DFT results

Formula, Symmetry, Theory, Unit cell volume (24 atoms) [Å³]
Cu2GeTeSe2, Cmc21, GGA-PBEsol, 545.6